{"compound": "tetragonal BiON3", "space_group": "#129", "method": "r2SCANh", "magnetic moment [μB per formula unit]": 0.00}